Simulation summary

[r²SCAN] BaFeN3 (No. 12): largest spin moment within a sphere = 2.00 μB
[r2SCAN+rVV10] CaLa2MgO (No. 123): field gradient Vzz (O) = 0.66 ×10²¹ V/m², field gradient's asymmetry (O) = 0.00, quadrupole coupling size (O) = 0.411 MHz, highest NQR line (O) = 0.123 MHz
[GGA-PBEsol] Pb4O2SBr2 (No. 12): transverse speed of sound in a polycrystal = 1.385 km/s, elastic Debye temperature = 157.5 K
[r2SCAN+D3(BJ)] PdNb2S3Se3 (Cm), sheet, 2 layers (remark: doubtful): work function = 5.3 eV
[r²SCAN] Cu2HfSi (No. 63): electrons per atom (filled shells, Cu 3d) = 9.7, band centre from the Fermi level (filled shells, Cu 3d) = -4.00 eV, electrons per atom (filled shells, Hf 5d) = 3.3, band centre from the Fermi level (filled shells, Hf 5d) = -2.99 eV, electrons per atom (filled shells, Si 3p) = 3.4, band centre from the Fermi level (filled shells, Si 3p) = -4.10 eV
[r2SCAN+rVV10 with HSE06 band edges] Ba2CaTe3 (P-3m1), Ca on Ba's site, in the growth that favours it most: formation energy with Fermi level at valence band top (charge +2) = 0.50 eV, formation energy with Fermi level at valence band top (charge +1) = 0.31 eV, formation energy with Fermi level at valence band top (charge 0) = 0.12 eV
[r²SCAN] α-quartz silicon(IV) oxide (No. 154), Cu–Mg complex (Cu_i–Mg_Si) (remark: Mg_Si–Cu_i can rearrange into a lower defect; the host may rearrange around Mg_Si(0)): binding energy (positive if they attract) (Mg_Si(0) + Cu_i(+2) → Mg_Si–Cu_i(+2)) = 2.28 eV
[r2SCAN+U] BaLaCoO4 (No. 8): colour CIELAB (L*) = 43, colour CIELAB (a*) = -2, colour CIELAB (b*) = 1, colour CIELAB (C*) = 3
[r²SCAN] V2MoPt8 (C2/m): quadrupole coupling size (Mo) = 0.461 MHz, highest NQR line (Mo) = 0.137 MHz
[r²SCAN] CaLaRhAu (Amm2): states at the Fermi level per eV per atom of its element (Ca 3d) = 0.34, states at the Fermi level per eV per atom of its element (La 5d) = 0.69, states at the Fermi level per eV per atom of its element (La 4f) = 0.074, states at the Fermi level per eV per atom of its element (Rh 4d) = 0.24, states at the Fermi level per eV per atom of its element (Au 5d) = 0.040
[r²SCAN] Ba4Mg6F19 (I23): density = 4.15 g/cm³
[r²SCAN] ZrCo3Ge4 (Pm): formation energy = -0.1 eV per atom
[r2SCAN+rVV10 shifted to the HSE06 gap] C4H2Cl2N4O3 (No. 14): refractive index at 589 nm (nearly perpendicular to the bc plane) = 1.64, refractive index at 589 nm (along b) = 1.87, refractive index at 589 nm (at 9° from c) = 2.01
[r²SCAN] CuInZrS3 (Cmcm): strongest infrared line = 148 cm-1, strongest infrared line's intensity = 1484 km/mol, total infrared intensity = 4136 km/mol, highest polar longitudinal frequency = 328 cm-1
[r²SCAN] Cr3GaN (No. 63), using the Ti3GaN cell parameters: density of states within about 0.2 eV of the Fermi level = 0.569 states/eV per atom, spin polarisation near the Fermi level = 33.55 %, largest spin moment on one atom = 2.892 μB
[HSE] Al3NiRu (P3m1) (remark: without LO-TO splitting): highest zone-center phonon frequency = 388 cm⁻¹
[HSE] C28H28CoN2O6 (No. 2): calculated band gap = 2.9 eV
[DFT-LDA] Al2Te2BrI (Cm): lowest optical phonon at the zone centre (negative if imaginary) = 30.05 cm⁻¹
[HSE] iron orthotantalate (FeTaO4) (No. 30): calculated band gap = 3.7 eV
[r2SCAN with HSE06 band edges] Ba3As2P4O16 (C2/c), K on Ba's site, site 8f at 0.21 0.07 0.77, in the growth that favours it most (remark: further charges may be stable): formation energy with Fermi level in mid gap = -0.41 eV
[r²SCAN] Ta2NbRu (No. 123): mean Bader basin volume (Ta) = 16.0 Å³, mean Bader basin volume (Nb) = 16.0 Å³, mean Bader basin volume (Ru) = 19.2 Å³
[Eliashberg theory (on r2SCAN's linear response, with PBEsol's spin-orbit correction)] HfTi3C4 (No. 221): Sommerfeld coefficient γ in r2SCAN, with any correction for spin-orbit coupling = 2.77 mJ/(mol K²), superconducting temperature by anisotropic Eliashberg theory in r2SCAN, with any correction for spin-orbit coupling = 0.0 K, electron-phonon coupling λ = 0.21, superconducting temperature by isotropic Eliashberg theory = 0.0 K, product of λ and the phonons' mean square energy in r2SCAN, with any correction for spin-orbit coupling = 594 meV², logarithmic mean energy of the phonons that couple in r2SCAN, with any correction for spin-orbit coupling = 44.1 meV
[r2SCAN with spin–orbit coupling] MnCo2GaC (P4/mmm): orbital moments (spins along [1 −1 0], Co) = 0.058 μB
[r²SCAN] In12Ga7Sn (No. 148): field gradient Vzz (Sn) = -3.33 ×10²¹ V/m², field gradient's asymmetry (Sn) = 0.00